Computed values

KHClI (Pm) was studied in PBEsol, where its cell volume V equals 143.7 Å³ and its number of atoms in the cell equals 4.